{"compound": "ZnTe", "method": "PBE+U", "cell volume [Å³]": 237.9, "number of formula units Z": 4}
{"compound": "cuprite (Cu2O)", "method": "rigid-ion Morse (force field)", "cell volume [Å³]": 77.87, "number of atoms in the cell": 6}
{"compound": "monoclinic NiTi", "method": "DFT (PBE)", "cell volume [Å³]": 55.35, "number of atoms in the cell": 4}
{"compound": "Ta3CrMo2", "space_group": "P4/mmm", "method": "HSE06 hybrid DFT", "cell volume [Å³]": 95.42, "number of atoms in the cell": 6}